{"formula": "LiSb4F13", "sg": "I-4", "xc": "r2SCAN", "in-plane (ab) hole effective mass [m_0]": 8.5, "hole effective mass along c [m_0]": 10}
{"formula": "ZnInGaTe2Se2", "sg": "P1", "xc": "r2SCAN+rVV10", "effective mass of holes at 19° to the c-axis [m_0]": 0.25, "valence-band hole effective mass at an angle of 16° to a [m_0]": 1.3, "hole effective mass at 18° from the normal to the ac plane [m_0]": 5.1}
{"formula": "Na3MnOS3", "sg": "Cmc2_1", "xc": "r2SCAN", "hole effective mass along c [m_0]": 6.5, "hole eff. mass (b direction) [m_0]": 6.6, "effective mass of holes in the a direction [m_0]": 9.8}
{"formula": "LaBeTiN3", "sg": "P2_1/m", "xc": "r2SCAN", "mh* along [101] [m_0]": 0.36, "hole eff. mass (b direction) [m_0]": 2.1, "effective mass of holes in a direction inclined at 2° to [10−1] [m_0]": 3.8}
{"formula": "Li3Cr2NpS6", "sg": "C2/m", "xc": "r2SCAN", "hole eff. mass (b direction) [m_0]": 1.9, "valence-band hole effective mass at an angle of 3° to a [m_0]": 5.3, "hole effective mass at 3° from the normal to the ab plane [m_0]": 24}
{"formula": "NiHfCl6", "sg": "P-31c", "xc": "r2SCAN+U+rVV10", "in-plane (ab) hole effective mass [m_0]": 5.4}
{"formula": "Cs2PbNb6Cl18", "sg": "R-3", "xc": "r2SCAN+rVV10", "in-plane (ab) hole effective mass [m_0]": 14, "hole effective mass along c [m_0]": 5.1}
{"formula": "RbCaYBr6", "sg": "P-31c", "xc": "r2SCAN+rVV10", "in-plane (ab) hole effective mass [m_0]": 12, "hole effective mass along c [m_0]": 2.0}